* 3R-NbSe2, neutral V_Se center: r²SCAN+rVV10 with the RPA's correction energy of a vacancy of Se with the RPA's correction 2.41 eV